| Compound | Space group | System | experimental value | Theory | Remark | Result |
|---|---|---|---|---|---|---|
| YMo3O6 | Ia-3 | - | - | r2SCAN+U | - | mean atomic volume 13.0 Å^3/atom |
| tetragonal Bi2Ge2MgPt7 | I4/mmm, tetragonal | - | - | r2SCAN | - | unscreened Drude plasma energy 4.67 eV; minimum unscreened ħω_p over polarizations 3.10 eV; lowest bulk plasmon energy 14.21 eV; plasmonic FOM (−Re ε/Im ε) at 633 nm 0.31; solar absorptance of an opaque sample 32 %; T_lum (film thickness 10 nm) 20 % |
| fluorite calcium fluoride | - | calcium vacancy | - | HSE06 | the host may rearrange around v_Ca(+1); a lower state of v_Ca(+1) may be missing | net spin moment at charge +1 1 Bohr magnetons |
| tetragonal AgAl4Cu2 | I4/mmm, tetragonal | in the RhCu2Al4 lattice | - | HSE06 | - | theoretical bandgap 0.00 eV |
| tetragonal N4NbZr4 | I4/m, tetragonal | in the Ti4NbN4 lattice | - | r2SCAN | - | bulk elastic modulus 504 GPa |
| orthorhombic CePt | Cmcm, orthorhombic | - | formation enthalpy -207.6 kJ/mol, or -1.076 eV/atom (298 K, high temperature calorimetry) | PBE | - | E_form -1.06 eV atom⁻¹ |
| HfZr2Co3 | P-3m1 | (10-10) surface, 3.8 Å film | - | r2SCAN | - | electronic DOS in a window of about ±0.2 eV centered on the Fermi energy 0.800 states/eV per atom; spin polarization near the Fermi level -3.39 %; maximum site-projected spin moment 1.391 Bohr magnetons |
| P2/c MgWO4(010)/Cmc21 Ge2ON2(010) interface | - | - | - | r2SCAN+rVV10 with HSE06 band edges | - | ΔEv (MgWO4 relative to Ge2ON2) -1.77 eV; ΔEc (MgWO4 relative to Ge2ON2) -1.42 eV |
| Na2MgSn | P63/mmc | - | - | r2SCAN | without LO-TO splitting | highest optical phonon frequency at Γ 243 1/cm |
| tetragonal Ir2NiW | I4/mmm, tetragonal | - | - | SevenNet-0 (machine-learned potential) | - | E_form -0.28 eV atom⁻¹ |
| sillenite Bi12GeO20 | - | - | linear thermal expansion coefficient 16.8 10⁻⁶/K (cubic) | r2SCAN | - | average linear thermal expansion coefficient at 100 K 12.0 10⁻⁶/K; average linear thermal expansion coefficient at 200 K 14.9 10⁻⁶/K; average linear thermal expansion coefficient at 300 K 16.0 10⁻⁶/K; average linear thermal expansion coefficient at 400 K 16.5 10⁻⁶/K; average linear thermal expansion coefficient at 500 K 16.7 10⁻⁶/K; average linear thermal expansion coefficient at 700 K 17.0 10⁻⁶/K |
| chalcopyrite copper aluminum ditelluride | - | magnesium-for-copper substitution | - | r2SCAN+rVV10 with HSE06 band edges | - | (-/+) charge transition level above the VBM 1.85 eV; (-/+) charge transition level below the CBM 0.41 eV |
| tetragonal AgHfZr2 | P4/mmm, tetragonal | - | - | r2SCAN | - | mean atomic volume 21.4 Å^3/atom |
| amorphous As21Si15Te64 | - | - | - | r2SCAN+rVV10 | a learned potential made the glass; this method failed its lab check; its conductivities tend to be low | kAF (T = 600 K) 0.115 W/mK |
| rhombohedral AuO2Y | R-3m, rhombohedral | - | - | PBEsol | - | bulk elastic modulus 126 GPa |
| monoclinic BaBr2CeI2 | C2/c, monoclinic | - | - | r2SCAN+U | - | magnitude of e²qQ/h at the I site 150 MHz; I NQR frequency ν_NQR (highest line) 44.3 MHz; main component Vzz of the EFG tensor at Br -8.69 ×10²¹ V/m²; asymmetry parameter of the electric field gradient at Br 0.40; magnitude of e²qQ/h at the Br site 64.8 MHz; Br NQR frequency ν_NQR (highest line) 33.3 MHz |
| AgSiBO4 | I-4 | - | - | r2SCAN | - | ratio of bulk to shear moduli (K/G) 2.38; longitudinal sound velocity vL 6.89 km/s; vt 3.57 km/s; average elastic wave velocity vm 4.00 km/s; Debye temp. 532 K; minimum lattice thermal conductivity 1.6 W/mK |
| SrGeV2O8 | C2/m | - | - | r2SCAN | - | energy separation between the two highest valence bands 0.21 eV |
| orthorhombic AsAuNa2 | Cmcm, orthorhombic | - | - | r2SCAN | - | average ħω_LO 19 meV |
| triclinic As2Mg5O10 | P-1, triclinic | non-spin-polarized | - | r2SCAN+U+rVV10 | - | theoretical density 3.71 g/cc |
| monoclinic GeNa2S3 | P21/c, monoclinic | at a temperature of 300 K | - | r2SCAN | - | intragranular κ_lat along the a axis (grain size 100 nm) 0.80 W/mK; κL along b in a single 100 nm grain 0.63 W/mK; lattice thermal conductivity κL of an individual 100 nm crystallite along the c axis 1.1 W/mK |
| monoclinic MgSi | P21/m, monoclinic | - | - | r2SCAN | - | real part of the dielectric function at 633 nm 8.4; imaginary permittivity ε″ at 633 nm 20 |
| monoclinic Cd3HgSeTe3 | Cm, monoclinic | - | - | PET-OMAD-S (machine-learned potential) | - | bulk elastic modulus 42 GPa |
| NaTeI4 | I-4m2 | - | - | r2SCAN+rVV10 | - | E_form -0.54 eV atom⁻¹ |
| tetragonal AgCuGeTe4Zn | I-4, tetragonal | holes | - | HSE06+SOC | - | (PF/τ)_max (300 K) 4.1 ×10¹⁰ W/(m K² s); (PF/τ)_max (600 K) 15 ×10¹⁰ W/(m K² s); (PF/τ)_max (900 K) 32 ×10¹⁰ W/(m K² s) |
| rhombohedral CoF6Zn2 | R3, rhombohedral | - | - | r2SCAN+U | - | TN 0.31 K; mean-field transition temperature TMF 0.86 K; TCW -2.4 K; magnon band width 0.28 meV; speed of the fastest magnons 0.16 km/s |
| P2/c GdTaO4(001)/F-43m BeSe(110) stack | - | - | - | r2SCAN+rVV10 | - | interface separation energy 1.10 J/m2; shortest nearest-neighbour distance across the interface 1.61 Å; interfacial dipole -1.77 eV |
| ZnInPS | R3m | V on Zn's site | - | r2SCAN with HSE06 band edges | - | photoluminescence linewidth at 300 K for recombination of a conduction-band electron with the defect in charge state +1 0.33 eV |
| trigonal Br6CaKNp | P-31c, trigonal | - | - | r2SCAN+U | - | potassium 3p occupation number per atom 6.0; K 3p-band center vs. VBM (occupied states) -13.08 eV; neptunium 6d occupation number per atom 1.7; neptunium 5f occupation number per atom 4.2; Np 5f-band center vs. VBM (occupied states) -0.30 eV; bromine 4p occupation number per atom 5.5 |
| triclinic BaHf4Lu2S12 | P-1, triclinic | - | - | r2SCAN+rVV10 | - | mean atomic volume 25.1 Å^3/atom |
| Sc4RhCu2Zn | R-3m | - | - | r2SCAN | - | 11 component of the elastic stiffness tensor in Voigt notation 168 GPa; 12 component of the elastic stiffness tensor in Voigt notation 74.7 GPa; 13 component of the elastic stiffness tensor in Voigt notation 63.5 GPa; 33 component of the elastic stiffness tensor in Voigt notation 183 GPa; 44 component of the elastic stiffness tensor in Voigt notation 39.5 GPa; 14 component of the elastic stiffness tensor in Voigt notation -8.1 GPa |
| amorphous Ta84Al16 oxide | - | - | - | r2SCAN+rVV10 | a learned potential made the glass; this method failed its lab check; its conductivities tend to be low | thermal conductivity (Allen-Feldman, 300 K) 0.657 W/mK; Dth at 300 K 0.304 mm²/s |